DFT results

[HSE06] CuGa0.25In0.75Se2 (space group I-42d), configurationally random alloy: theoretical band-gap energy (incl. SOC) = 0.86 eV, theoretical bandgap bowing coefficient b = 0.03 eV; vs measured: undoped CuIn0.75Ga0.25Se2 (alloy, chalcopyrite, I-42d): band gap = 1.13 eV
[r2SCAN] Pt4Sr3Si4 (space group Immm): theoretical band-gap energy (incl. SOC) = 0.00 eV
[r2SCAN] PtNi2 (space group C2/m): theoretical band-gap energy (incl. SOC) = 0.00 eV
[HSE06] Sn4Se3S2 (space group C2/m): theoretical band-gap energy (incl. SOC) = 0.00 eV
[r2SCAN] InHf (space group C2/m): theoretical band-gap energy (incl. SOC) = 0.00 eV
[r2SCAN] Ga3Mo2Ta4C3 (space group C2/c): theoretical band-gap energy (incl. SOC) = 0.00 eV
[r2SCAN] Pt4PdV3 (space group Pmmm): theoretical band-gap energy (incl. SOC) = 0.00 eV
[r2SCAN] AuAg2Ca3 (space group Cmmm): theoretical band-gap energy (incl. SOC) = 0.00 eV
[HSE06] PtLa2Br2 (space group R-3m): theoretical band-gap energy (incl. SOC) = 0.30 eV
[r2SCAN] Nb6Ta2Ti (space group C2/m): theoretical band-gap energy (incl. SOC) = 0.00 eV
[r2SCAN] Sn2Rh2Ba (space group P4/nmm): theoretical band-gap energy (incl. SOC) = 0.00 eV
[HSE06] WTe0.121S1.879 (space group R3m), configurationally random alloy: theoretical band-gap energy (incl. SOC) = 1.48 eV, theoretical minimum of E_c(k) − E_v(k) over the k-points evaluated = 2.22 eV, theoretical bandgap bowing coefficient b = -0.22 eV
[r2SCAN] Hf2RuIr (space group Cmcm): theoretical band-gap energy (incl. SOC) = 0.00 eV
[r²SCAN+rVV10] Np2PaNa3Se6 (space group C2/m): theoretical band-gap energy (incl. SOC) = 0.00 eV
[HSE06] MgSn4As5 (space group P3m1): theoretical band-gap energy (incl. SOC) = 0.00 eV
[HSE06] GeTe0.125Se0.875 (space group Pnma), configurationally random alloy: theoretical band-gap energy (incl. SOC) = 1.22 eV